Calculated properties

HSE06 + spin-orbit coupling gives electrons in the conduction band of PbPdF₄ in I4/mcm a thermopower at 900 K for a doping level of 1e+18 cm⁻³ of -664 uV/K, a thermopower at 900 K for a doping level of 1e+19 cm⁻³ of -466 uV/K, a thermopower at 900 K for a doping level of 1e+20 cm⁻³ of -275 uV/K and a thermopower at 900 K for a doping level of 1e+21 cm⁻³ of -122 uV/K.
r²SCAN + spin-orbit coupling predicts that hole-type charge carriers in Sc₂O₂Te in I4/mmm (remark: The undoped crystal's own electrons and holes change the coefficient by 10 μV/K or more up to 10¹⁹ per cm³ at 600 K and up to 10²⁰ at 900 K, and the second set's often at heavier doping and lower temperature too. Those values hang on the gap, and on giving electrons and holes the same relaxation time. r2SCAN usually makes a gap too narrow. HSE06 gives these bands a gap of 0.55 eV) has a thermopower at 900 K for a doping level of 1e+18 cm⁻³ of 212 uV/K, a thermopower at 900 K for a doping level of 1e+19 cm⁻³ of 227 uV/K, a thermopower at 900 K for a doping level of 1e+20 cm⁻³ of 269 uV/K and a thermopower at 900 K for a doping level of 1e+21 cm⁻³ of 124 uV/K.
HSE06 + spin-orbit coupling gives electrons in CaTi(BO3)2 in R-3 (remark: The electrons are so heavy that they may hop rather than move in bands, which the calculation assumes) a thermopower at 900 K for a doping level of 1e+18 cm⁻³ of -896 uV/K, a thermopower at 900 K for a doping level of 1e+19 cm⁻³ of -698 uV/K, a thermopower at 900 K for a doping level of 1e+20 cm⁻³ of -500 uV/K and a thermopower at 900 K for a doping level of 1e+21 cm⁻³ of -301 uV/K.
HSE06 + spin-orbit coupling predicts that electrons in the conduction band of CdGaPS in R3m has a thermopower at 900 K for a doping level of 1e+18 cm⁻³ of -390 uV/K, a thermopower at 900 K for a doping level of 1e+19 cm⁻³ of -205 uV/K and a thermopower at 900 K for a doping level of 1e+20 cm⁻³ of -98 uV/K.
r²SCAN + spin-orbit coupling predicts that hole-type charge carriers in Ca₃ZnO₄ in P4/mmm has a thermopower at 900 K for a doping level of 1e+18 cm⁻³ of 840 uV/K, a thermopower at 900 K for a doping level of 1e+19 cm⁻³ of 642 uV/K, a thermopower at 900 K for a doping level of 1e+20 cm⁻³ of 444 uV/K and a thermopower at 900 K for a doping level of 1e+21 cm⁻³ of 246 uV/K.
r²SCAN + spin-orbit coupling predicts that electrons in fluorite CdF2 in Fm-3m has a thermopower at 900 K for a doping level of 1e+18 cm⁻³ of -521 uV/K, a thermopower at 900 K for a doping level of 1e+19 cm⁻³ of -324 uV/K and a thermopower at 900 K for a doping level of 1e+20 cm⁻³ of -145 uV/K.
r²SCAN + spin-orbit coupling gives electrons in the conduction band of smithsonite (ZnCO₃) a thermopower at 900 K for a doping level of 1e+18 cm⁻³ of -656 uV/K, a thermopower at 900 K for a doping level of 1e+19 cm⁻³ of -458 uV/K, a thermopower at 900 K for a doping level of 1e+20 cm⁻³ of -264 uV/K and a thermopower at 900 K for a doping level of 1e+21 cm⁻³ of -102 uV/K.
HSE06 + spin-orbit coupling predicts that electrons in the conduction band of ZnHfN₂ in P3m1 has a thermopower at 900 K for a doping level of 1e+18 cm⁻³ of -818 uV/K, a thermopower at 900 K for a doping level of 1e+19 cm⁻³ of -619 uV/K, a thermopower at 900 K for a doping level of 1e+20 cm⁻³ of -421 uV/K and a thermopower at 900 K for a doping level of 1e+21 cm⁻³ of -224 uV/K.
HSE06 + spin-orbit coupling predicts that hole-type charge carriers in SrSiO₃ in Pm3̄m has a thermopower at 900 K for a doping level of 1e+18 cm⁻³ of 824 uV/K, a thermopower at 900 K for a doping level of 1e+19 cm⁻³ of 626 uV/K, a thermopower at 900 K for a doping level of 1e+20 cm⁻³ of 428 uV/K and a thermopower at 900 K for a doping level of 1e+21 cm⁻³ of 233 uV/K.
HSE06 + spin-orbit coupling gives hole-type charge carriers in CaBi₃O₆ in R3̄ a thermopower at 900 K for a doping level of 1e+18 cm⁻³ of 18 uV/K, a thermopower at 900 K for a doping level of 1e+19 cm⁻³ of 18 uV/K, a thermopower at 900 K for a doping level of 1e+20 cm⁻³ of 17 uV/K and a thermopower at 900 K for a doping level of 1e+21 cm⁻³ of 4 uV/K.
HSE06 + spin-orbit coupling predicts that hole-type charge carriers in BaSb₂Xe₅F₂₂ in Fmmm (remark: The holes are so heavy that they may hop rather than move in bands, which the calculation assumes) has a thermopower at 900 K for a doping level of 1e+18 cm⁻³ of 717 uV/K, a thermopower at 900 K for a doping level of 1e+19 cm⁻³ of 518 uV/K, a thermopower at 900 K for a doping level of 1e+20 cm⁻³ of 318 uV/K and a thermopower at 900 K for a doping level of 1e+21 cm⁻³ of 106 uV/K.
HSE06 + spin-orbit coupling predicts that hole-type charge carriers in ordered SiSe₁.₅S₀.₅ in Cm has a thermopower at 900 K for a doping level of 1e+18 cm⁻³ of 740 uV/K, a thermopower at 900 K for a doping level of 1e+19 cm⁻³ of 542 uV/K, a thermopower at 900 K for a doping level of 1e+20 cm⁻³ of 344 uV/K and a thermopower at 900 K for a doping level of 1e+21 cm⁻³ of 150 uV/K.
HSE06 gives electrons in β′-As2Te3 in P21/m a thermopower at 900 K for a doping level of 1e+18 cm⁻³ of -201 uV/K, a thermopower at 900 K for a doping level of 1e+19 cm⁻³ of -390 uV/K, a thermopower at 900 K for a doping level of 1e+20 cm⁻³ of -249 uV/K and a thermopower at 900 K for a doping level of 1e+21 cm⁻³ of -98 uV/K.
HSE06 + spin-orbit coupling predicts that hole-type charge carriers in Ba₃CrO₆ in Cmc2₁ has a thermopower at 900 K for a doping level of 1e+18 cm⁻³ of 740 uV/K, a thermopower at 900 K for a doping level of 1e+19 cm⁻³ of 542 uV/K, a thermopower at 900 K for a doping level of 1e+20 cm⁻³ of 342 uV/K and a thermopower at 900 K for a doping level of 1e+21 cm⁻³ of 138 uV/K.
HSE06 + spin-orbit coupling gives electrons in the conduction band of Mg₄P₆N₁₂S in I4̄3m a thermopower at 900 K for a doping level of 1e+18 cm⁻³ of -552 uV/K, a thermopower at 900 K for a doping level of 1e+19 cm⁻³ of -355 uV/K, a thermopower at 900 K for a doping level of 1e+20 cm⁻³ of -172 uV/K and a thermopower at 900 K for a doping level of 1e+21 cm⁻³ of -74 uV/K.
HSE06 + spin-orbit coupling gives electrons in the conduction band of KLiSi₂O₅ in P2₁ a thermopower at 900 K for a doping level of 1e+18 cm⁻³ of -548 uV/K, a thermopower at 900 K for a doping level of 1e+19 cm⁻³ of -352 uV/K and a thermopower at 900 K for a doping level of 1e+20 cm⁻³ of -167 uV/K.